First-principles data

Zr4Rh7Ga6 (Im-3m)
functional: DFT (r2SCAN)
ε_2 at 3 eV excluding the intraband (Drude) term: 15
ε_2 at 5 eV excluding the intraband (Drude) term: 9.9

interface of InAs1−xPx (x = 0.375) with InxAl1−xAs (x = 0.8125), strained to InAs0.625P0.375 (110)
functional: HSE06+SOC
band offset CBM(second layer) − CBM(first layer): 0.075 eV
band offset VBM(first layer) − VBM(second layer): -0.040 eV
theoretical band gap of the first layer: 0.673 eV
theoretical band gap of the second layer: 0.707 eV

inverse Heusler Mn2RhGa (F-43m)
functional: DFT (r2SCAN)
ε_2 at 0.5 eV excluding the intraband (Drude) term: 40
ε_2 at 0.75 eV excluding the intraband (Drude) term: 21
ε_2 at 1 eV excluding the intraband (Drude) term: 13
ε_2 at 1.25 eV excluding the intraband (Drude) term: 15
ε_2 at 1.5 eV excluding the intraband (Drude) term: 15
ε_2 at 2 eV excluding the intraband (Drude) term: 15

C12H28O4P2PtS4 (P-1)
functional: r2SCAN+rVV10
bulk modulus B: 10 GPa

Na2InRhSe4 (P2/m)
functional: DFT (r2SCAN)
mean atomic volume: 22.2 A^3/atom

NbRh4Pt4 (I4/mmm)
functional: DFT (r2SCAN)
Nb 4d partial density of states at the Fermi level per eV per Nb atom: 0.20
Rh 4d partial density of states at the Fermi level per eV per Rh atom: 1.07
Pt 5d partial density of states at the Fermi level per eV per Pt atom: 0.58

Zr9S2(001)/ScTaO4(010)
functional: r2SCAN+rVV10 with HSE06 band edges
remark: this method failed a lab check: a barrier's change between two metals on one substrate
E_c − E_F at the interface: 1.12 eV
E_F − E_v at the interface: 4.68 eV

VOF (Pnma)
functional: r2SCAN+U shifted to the HSE06 gap
photon energy at which the direct absorption coefficient reaches 1 μm⁻¹: 3.30 eV
theoretical optical absorption onset relative to E_g: 0.16 eV
photon energy at which the direct absorption coefficient reaches 10 μm⁻¹: 4.14 eV
direct contribution to the absorption coefficient at 589 nm: 0.00 per μm
theoretical maximum power conversion efficiency of a 0.5 μm thick solar cell from direct absorption: 2.0 %

Th2SnPbS6 (Pm), 1/1 superlattice
functional: DFT (r2SCAN)
harmonic mean of the directional hole effective masses: 0.640 m0

CaAu5Si2 (Immm)
functional: HSE12s+SOC
theoretical band gap: 0.00 eV

Rb16Hg7NiF32 (001) surface (Pmmm)
functional: DFT (r2SCAN)
surface energy γ: 0.21 J m⁻²

Sc4NiIn3 (P4/mmm), spin-restricted
functional: DFT (r2SCAN)
length of lattice vector a: 3.225 Å
c: 15.90 Å
ρ: 5.854 g/cm³
average distance from each atom to its closest neighbor: 2.976 Å